DFT results

compound & symmetry & system & theory & remark & result \\
\hline
monoclinic NiRe$_2$O$_8$ (nickel perrhenate) & C2/m & (0 0 1)-oriented surface, O termination above Re, from the bulk band edges & DFT-HSE06 & - & surface electron affinity 4.71 eV \\
rhombohedral MnCa$_4$F$_{10}$(01$\bar{1}$5) surface & R$\bar{3}$m & 5 F termination above Ca$_4$Mn, from the bulk band edges & r2SCAN+U & - & surface electron affinity 1.26 eV \\
orthorhombic BaP$_{10}$(1 1 0) surface & Cmc2$_1$ & P termination above P and P, from the bulk band edges & DFT-r2SCAN & - & surface electron affinity 3.70 eV \\
tetragonal ordered Cd$_{0.2}$Zn$_{0.8}$O(1 0 0) surface & I$\bar{4}$m2 & CdZn$_4$O$_5$ termination above CdZn$_4$O$_5$, from the bulk band edges & DFT-HSE06 & - & surface electron affinity 4.84 eV \\
monoclinic Gd$_2$Ti$_2$O$_7$ (gadolinium titanate) & C2/m & (0 1 0)-oriented surface, Gd termination above 2 O, from the bulk band edges & DFT-r2SCAN & - & surface electron affinity 1.35 eV \\
Bi2O2Te & I4/mmm & (103) surface, ending in O over Bi, from the bulk band edges & DFT-HSE06 & - & surface electron affinity 4.15 eV \\
orthorhombic Fe$_3$Sr$_2$O$_3$Se$_2$(1 1 0) surface & Pbam & a half-occupied layer of Fe termination above Se, from the bulk band edges & DFT-r2SCAN & - & surface electron affinity 3.32 eV \\
GeBiSbTe₄ & - & two-dimensional crystal & HLE17 & doubtful & electron affinity 5.97 eV \\
orthorhombic Zr$_6$O$_{11}$(1 0 0) surface & Pmm2 & Zr$_2$O$_4$ (out of Zr$_3$O$_6$) termination above Zr$_3$O$_5$, from the bulk band edges & DFT-HSE06 & - & surface electron affinity 1.96 eV \\
monoclinic ordered Rb$_{0.5}$Li$_{0.5}$F(0 0 1) surface & C2/c & Rb termination above F, from the bulk band edges & DFT-r2SCAN & - & surface electron affinity -0.39 eV \\
triclinic Bi$_2$CsBr$_7$(0 1 1) surface & P$\bar{1}$ & 2 Br termination above CsBr, from the bulk band edges & r2SCAN+rVV10 & - & surface electron affinity 3.66 eV \\
tetragonal CaZrAs$_2$O$_8$(1 1 2) surface & I$\bar{4}$m2 & 2 O termination above O, from the bulk band edges & DFT-HSE06 & - & surface electron affinity 2.61 eV \\
monoclinic C$_4$H$_{10}$N$_2$O$_{10}$Zn(1 0 0) surface & C2/c & O termination above 2 H, from the bulk band edges & r2SCAN+rVV10 & - & surface electron affinity 3.38 eV \\
rhombohedral CH$_3$O$_3$PPb(11$\bar{2}$0) surface & R$\bar{3}$ & H termination above a half-occupied layer of H and C, from the bulk band edges & r2SCAN+rVV10 & - & surface electron affinity 1.75 eV \\
tetragonal SnCaO$_2$S(1 1 0) surface & P4mm & a half-occupied layer of O termination above CaSnS, from the bulk band edges & DFT-HSE06 & - & surface electron affinity 5.90 eV \\
monoclinic BiLaBa$_2$O$_6$(0 0 1) surface & C2/m & a half-occupied layer of La termination above O, from the bulk band edges & DFT-HSE06 & - & surface electron affinity 0.60 eV \\